DFT results

When monoclinic GdBiS3 [Cm] is calculated with GGA-PBEsol, the mean nearest-neighbour (NN) distance of sulfur for a coordination number of 3 is 2.682 angstrom.